DFT results

r²SCAN+D3(BJ)-ATM run on C2SSiTi4 [P-6m2] finished: unit cell volume = 100.5 Å³, number of formula units Z = 1
r2SCAN meta-GGA run on MgIrCuIn [F-43m] finished: volume of the conventional unit cell (Z = 4) = 252.8 Å³
PET-OMat-S (machine-learned potential) run on LaCoGa3 intermetallic [I4mm] finished: volume of the conventional unit cell (Z = 2) = 191.6 Å³
SevenNet-0 (machine-learned potential) run on osmium ruthenium phosphide (OsRuP4) [P2/m] finished: unit-cell volume = 88.96 Å³, number of atoms in the cell = 6
PET-OMAD-S (machine-learned potential) run on sodium zinc antimonide (Na4ZnSb2) [R-3m] finished: unit cell volume (hexagonal axes, Z = 3) = 662.4 Å³
r2SCAN meta-GGA run on FeIr2Rh2 [Cm] (remark: not the ground state) finished: cell volume = 137.0 Å³, number of atoms in the cell = 10, volume per atom = 13.70 Å³
r²SCAN+D3(BJ) run on α-CF4 finished: unit-cell volume = 252.8 Å³, number of formula units Z = 4, volume per atom = 12.64 Å³
PET-OMAD-S (machine-learned potential) run on Ca2Ga3Al intermetallic [Cm] finished: unit cell volume = 248.7 Å³, number of atoms in the cell = 12
DFT (PBEsol) run on barium strontium mercury germanide (BaSrHgGe) [F-43m] finished: cell volume V = 490.7 Å³, number of atoms in the cell = 16
DFT (PBEsol) run on BaCaAg2Bi2 intermetallic [C2/m] finished: volume of the unit cell = 341.9 Å³, number of formula units Z = 2
HISS run on HfZn5 intermetallic [Cmmm] finished: volume of the conventional unit cell = 189.3 Å³, number of atoms in the cell = 12
r2SCAN meta-GGA run on Mn2PdPt intermetallic [I4/mmm] finished: conventional cell volume (Z = 2) = 117.5 Å³, volume per atom = 14.69 Å³
r²SCAN+rVV10 run on C7H3ClN4 [P21/c] finished: cell volume V = 718.2 Å³, number of formula units Z = 4
r2SCAN meta-GGA run on Cs2PdO2 [Cmc21] finished: volume of the unit cell (Z = 4) = 416.3 Å³
DFT-LDA run on Ir8Ni intermetallic [I4/mmm] finished: volume of the unit cell (18 atoms) = 243.2 Å³
DFT (PBEsol) run on Ti2GaAl3 intermetallic [Cmmm] finished: unit cell volume = 185.0 Å³, number of formula units Z = 2